Computed values

r2SCAN+rVV10 gives monoclinic VRbCsS3 [C2/m] a vibrational contribution to the free energy at 50 K of 32 meV atom⁻¹, a vibrational contribution to the free energy at 100 K of 26 meV atom⁻¹, a vibrational contribution to the free energy at 200 K of 2 meV atom⁻¹, a vibrational contribution to the free energy at 298 K of -33 meV atom⁻¹, a vibrational contribution to the free energy at 600 K of -180 meV atom⁻¹ and a vibrational contribution to the free energy at 1000 K of -435 meV atom⁻¹.
r2SCAN+U predicts that tetragonal Np3TlCs4O12 [I4/mmm] has a distance to the convex hull of 47 meV atom⁻¹ and a calculated density of 7.53 g/cm3.
DFT (r2SCAN) gives tetragonal RuCo3La2P4 [P-4m2] a reflectivity for light of wavelength 450 nm of 42 %, a reflectivity for light of wavelength 550 nm of 50 %, a reflectivity for light of wavelength 633 nm of 52 % and a reflectivity for light of wavelength 650 nm of 53 %.
DFT (r2SCAN) predicts that orthorhombic ZnLa2O4 [Cmce] has a minimum matching area on Si(111) within 2% lattice mismatch of 193 Å² and a strain ε at the optimal simple lattice match with Si(111) of 14.5 %.
DFT (PBEsol) predicts that orthorhombic titanium diselenide [Pbcn] (-2.4% biaxial strain parallel to (001), zero out-of-plane strain) has a lowest q = 0 optical phonon frequency ν_opt (minus sign if imaginary) of 77.53 cm-1.
r2SCAN+rVV10 gives triclinic C24H32CdN4O14S2 [P-1] a C45 of -3.7 GPa, a C46 of 10.6 GPa and a C56 of -7.8 GPa.
r2SCAN+rVV10 predicts that a-Sn–In–Al–O (17.9 at.% Sn, 11.3 at.% In, 7.3 at.% Al and 63.6 at.% O) (remark: a learned potential made the glass) has a Cahill-Watson-Pohl minimum thermal conductivity at T = 300 K of 0.99 W/m-K, a high-temperature amorphous limit of thermal conductivity (Cahill–Pohl) of 1.1 W/m-K, a longitudinal sound speed c_L of 5.44 km/s and a shear wave velocity of 2.75 km/s.
DFT (r2SCAN) gives C14 Fe2W a ρλ figure of merit along the worst transport axis of 16.5 ×10⁻¹⁶ Ω m² and a transport spin polarisation of -7 %.
hybrid DFT (HSE06) gives monoclinic C2H8Cl2CuN4 [C2/c] a largest magnitude of the magnetisation integrated over one Cu-centred atomic sphere of 0.66 μ_B.
DFT (r2SCAN) gives rhombohedral GaIr2Sc4 [R-3m] a C11 of 168 GPa, a C12 of 108 GPa, a C13 of 88.5 GPa, a C33 of 175 GPa, a C44 of 51.1 GPa and a C14 of 4.8 GPa.
DFT (r2SCAN) gives monoclinic Hf2Sc2N3 [C2/m] a ħω_p (intraband, unscreened) of 3.33 eV, a minimum unscreened ħω_p over polarizations of 2.63 eV, a solar absorptivity of the opaque material of 45 %, a VLT (10 nm film) of 28 % and an avg. Im ε_inter for λ from 800 to 2500 nm of 28.
r2SCAN+rVV10 gives InSiTe3 [P-31m] a Pugh's ratio B/G of 1.72, a speed of longitudinal sound waves of 2.95 km/s, a transverse wave speed c_T of 1.69 km/s, an average sound speed v_avg of 1.88 km/s, a Debye temp. of 177 K and a minimum lattice contribution to the thermal conductivity of 0.35 W/m-K.
DFT (r2SCAN) predicts that orthorhombic InRh4Zr3 [Pmma] has a real part of the relative permittivity at 633 nm of 5.0 and an imaginary relative permittivity (2nk) at 633 nm of 13.
DFT (r2SCAN) predicts that monoclinic IrBiSr2O6 [P21/c] (remark: has imaginary modes) has a frequency of the most unstable phonon mode of -90 cm-1.
DFT (r2SCAN) gives a random mixed crystal of Sr3V0.5P1.5O8 [R-3m] a mixing energy per atom (ΔE_mix) of 2.2 meV atom⁻¹, a solid-solution interaction parameter W of 0.077 eV per shared site, a calculated density of 4.51 g/cm3 and a relative volume deviation from Vegard's law of 0.0 %.
DFT (r2SCAN) gives Sc7Hf2 [P-31m] an average volume per atom of 24.2 Å^3/atom.
r2SCAN+rVV10 predicts that Ni3Se2(10-11) on CdP2(100) (remark: this method failed a lab check: work of separation) has an ideal work of separation of 0.701 J/m^2.
SevenNet-l3i5 (machine-learned potential) gives Ta4Zr2C3 [P31m] (remark: without LO-TO splitting) a highest-frequency Γ mode without LO–TO splitting of 632 cm-1.
DFT (r2SCAN) predicts that the (01-11) surface of trigonal Al2ScF9 [P-3m1] (a half-occupied layer of F termination above F and ScAl2F6) has an E − E_VBM of occupied surface states of 2.33 eV, a depth of empty surface states below the conduction band minimum of 0.44 eV and a mean in-plane tensile surface stress of 1.2 N/m.
DFT (r2SCAN) predicts that the (001) surface of tetragonal AlAuCd2S4 [I-42m] has a surface formation energy of 0.47 J/m^2.
DFT (r2SCAN) predicts that hexagonal Sn2In3CuCa3 [P-62m] has a N(E_F) of 0.23 per eV per atom.
DFT (PBEsol) gives monoclinic BiSn4In4Sb3 [Cm] an average volume per atom of 28.7 Å^3/atom.
DFT (r2SCAN) gives monoclinic Au4Cu2Pd3 [C2/m] an incompressibility of 165 GPa.
hybrid DFT (HSE06) gives a nitrogen-for-carbon substitution (next to 3 Hf and 1 Ta) in trigonal TaHfSi2C4 [P3m1] (25% N doping) a density of states N(E) averaged over approximately E_F ± 0.4 eV of 0.189 states/eV per atom.